| crystal | space group | theory | magnitude of the Mg quadrupole coupling constant [MHz] | highest NQR transition frequency for Mg [MHz] | V<sub>zz</sub> at the Ni nucleus [×10²¹ V/m²] | η of the EFG at Ni | magnitude of the Ni quadrupole coupling constant [MHz] | highest NQR transition frequency for Ni [MHz] |
|---|---|---|---|---|---|---|---|---|
| Ca2Mg2NiAs3 | P63/mmc | r2SCAN meta-GGA | 2.76 | 0.829 | 1.35 | 0.00 | 5.27 | 2.64 |